cubic NbMo (Pm-3m)
functional: PET-OMAD-S (machine-learned potential)
unit cell volume (Z = 1): 32.58 Å³
volume per atom: 16.29 Å³

ScAg3P2O8 (C2/m)
functional: vdW-DF-cx
unit cell volume: 345.2 Å³
number of formula units Z: 2